First-principles data

crystal; space group; system; theory; remark; result
KY2AgS4; Cmcm, No. 63; -; r²SCAN+rVV10; -; energy of formation -1.87 eV/atom
Ni3In2Bi5; P-3m1, No. 164; -; r²SCAN+rVV10; -; "density 8.46 g/cm³; energy above competing phases 105 meV/atom; cohesive energy 3.26 eV/atom; states at Fermi level 0.37 per eV per atom"
BiAuSeS; R3m; -; r²SCAN+rVV10 shifted to the HSE06 gap; -; "calculated onset above band gap 0.82 eV; onset of direct absorption at 10 per μm 2.65 eV; direct absorption at 589 nm 0.00 per μm; efficiency of an ideal solar cell 0.5 μm thick by direct absorption 10.4 %"
Mg4In4Ga; I4/mmm, No. 139; -; r2SCAN; elastically unstable; "elastic constant (C11) 52.3 GPa; elastic constant (C12) 56.2 GPa; elastic constant (C13) 32.0 GPa; elastic constant (C33) 87.8 GPa; elastic constant (C44) 13.8 GPa; elastic constant (C66) 9.3 GPa"
TiFeAs; P4/nmm, No. 129; -; r²SCAN+SOC; -; orbital moments (spins along c, Ti) -0.005 μB
magnesium boron nitride (Mg3BN3); P63/mmc, No. 194; O-on-N substitution (ON), crystallographic site 2c: x/a = 1/3, y/b = 2/3, z/c = 0.25; r²SCAN with HSE06 band edges; -; transition level below conduction band (+1/0) 0.07 eV
MgNi2Al; P4/mmm, No. 123; (110) facet, 6.1 Å thick; MACE-MPA-0 (machine-learned potential); -; surface energy 1.38 J/m2
SrCo(CO3)2; P-1, No. 2; -; r²SCAN+U; -; mean electron mass 47.00 m_e
LiCa2Si3; Pnnm, No. 58; -; r2SCAN; -; "nearest neighbours (Si–Si) 2.33 Å; nearest neighbours (Li–Si) 2.68 Å; nearest neighbours (Ca–Si) 2.96 Å"
Be3Sn2P4Se; P222, No. 16; -; r2SCAN; -; "density 3.99 g/cm³; energy above competing phases 17 meV/atom; cohesive energy 3.81 eV/atom"
Cs2PdTe2; Immm, No. 71; -; r2SCAN; -; energy of formation -0.98 eV/atom
HfZr2InC; P4/mmm, No. 123; -; r2SCAN; -; mean interband ε2 from 800 to 2500 nm 17